According to HISS, trigonal Cu3Ir4Sn2 [P-3m1, No. 164] (in the Cu3Ir4Ge2 lattice) has an electronic DOS in a window of about ±0.2 eV centered on the Fermi energy of 0.341 states/eV per atom.

At the r2SCAN with HSE06 band edges level, substitutional Ho on the Pb site in PbTeO<sub>3</sub> [No. 76] shows a zero-phonon line energy E_ZPL for capture of a hole by the defect with charge 0 of 3.21 eV, a reorganization energy for hole capture by the q = 0 defect of 1.36 eV, an average vibrational quantum for hole capture by a center of charge 0 of 47 meV, a lower-bound Huang-Rhys factor for capture of a hole by the defect with charge 0 of 29.2, a classical barrier height Eb for nonradiative h⁺ capture at q = 0 of 0.63 eV and an Eem (radiative h⁺ capture, initial charge 0) of 1.85 eV.

According to DFT (r2SCAN), monoclinic SrInF5 [C2/c, No. 15] has a computed bandgap energy of 5.99 eV.

According to r2SCAN+U, orthorhombic Lu2NiO5 [Cmcm, No. 63] has a magnetization M of 0.00 μB/atom.

According to MACE-MPA-0 (machine-learned potential), orthorhombic Ca5MgGe2O2 [Imm2, No. 44] has a formation energy from the elements of -1.54 eV/atom.

At the HISS level, tetragonal TaNi6Al [P4/mmm, No. 123] shows a V/N of 11.3 Å³ per atom.

According to DFT (r2SCAN), tetragonal La2Ir4CuP3 [P-4m2, No. 115] has a V/N of 17.0 Å³ per atom.

According to PET-OMAD-S (machine-learned potential), PbSn2ZnTe4 [P4mm] has a formation energy from the elements of -0.24 eV/atom.

According to HISS, the (1 0 0) face of orthorhombic Cs2PdTe2 [Immm, No. 71] (t_film = 8.1 Å) has a VBM depth below vacuum of 2.85 eV.

According to r2SCAN+rVV10, monoclinic antimony trioxide [C2/m, No. 12] has a closest Sb–O contact distance of 1.95 Å.

At the r2SCAN+rVV10 level, monoclinic C14H14Br2NbO4 [C2/c, No. 15] shows an electron effective mass me* along the b direction of 13 mₑ and an effective electron mass along c* of 22 mₑ.

At the DFT (r2SCAN) level, monoclinic PaGeO4Br [C2/m, No. 12] shows an effective electron mass at 12° to the c direction of 41 mₑ.

At the DFT (r2SCAN) level, cubic Ba3Ir4In4 [I-43m, No. 217] shows a bare conduction-electron plasma energy Ep of 2.68 eV, an energy of the lowest plasmon mode of 10.88 eV, a −Re(ε)/Im(ε) at a wavelength of 633 nm of 0.01, a percentage of solar radiation absorbed by an opaque slab of 50 %, a T_lum (film thickness 10 nm) of 39 % and an average interband dielectric loss factor ε″ over the 800–2500 nm band of 24.

According to WC, tetragonal BaVCoP2 [I-4m2, No. 119] (under 3 GPa) has an electronic DOS in a window of about ±0.2 eV centered on the Fermi energy of 0.880 states/eV per atom, a spin polarisation near the Fermi level of 37.29 % and a largest on-site spin moment of 0.584 Bohr magnetons.

According to DFT (r2SCAN), monoclinic Ca2AuAs2 [C2/m, No. 12] has an Au 5d orbital occupancy per atom of 9.7, an occupied Au 5d band center relative to the Fermi level of -5.66 eV, an As 4s orbital occupancy per atom of 1.8, an occupied As 4s band center relative to the Fermi level of -11.31 eV, an As 4p orbital occupancy per atom of 4.4 and an occupied As 4p band center relative to the Fermi level of -3.12 eV.

At the DFT (r2SCAN) level, monoclinic KTi(CO3)(PO4) [P21, No. 4] shows an energy above the convex hull of 24 meV atom⁻¹, a cohesive energy (E_coh) of 5.74 eV/atom and a calculated density of 2.62 g/cc.